{"compound": "Ag in a dilute Rh–Ag alloy at 750 °C and −0.5 GPa", "method": "PBEsol energies in the five-frequency model", "remark": "positive pressure is hydrostatic tension", "Ea for solute diffusion [eV]": 3.92}